| compound | space group | method | remark | result |
|---|---|---|---|---|
| rhombohedral gadolinium oxyfluoride | - | r²SCAN | - | quadrupole coupling size (O) 0.307 MHz; highest NQR line (O) 0.092 MHz; field gradient Vzz (F) 0.96 ×10²¹ V/m²; field gradient's asymmetry (F) 0.00 |
| trigonal BrSiTh | P-3m1, no. 164 | r²SCAN+rVV10 | - | theoretical band gap 0.0 eV |
| tetragonal Cd2STe | P-4m2, no. 115 | r²SCAN and r²SCAN+rVV10 | - | static dielectric constant 10 |
| tetragonal NbPt3W2 | P4/mmm, no. 123 | GGA-PBEsol | doubtful | Drude plasma energy (along c) 5.168 eV; resistivity times mean free path, ρλ (along c) 11.54 10⁻¹⁶ Ω m² |